Simulation summary

tetragonal LiSrSF (space group P4/nmm)
functional: r2SCAN meta-GGA
mean atomic volume: 17.5 Å³/atom